First-principles data

| Crystal | Symmetry | Functional | Result |
|---|---|---|---|
| INbP | No. 187 | rev-vdW-DF2 | unit cell volume 151.4 Å³; number of atoms in the cell 6 |
| HfLi<sub>2</sub>MoO<sub>6</sub> | No. 5 | PBE | unit cell volume (20 atoms) 251.8 Å³ |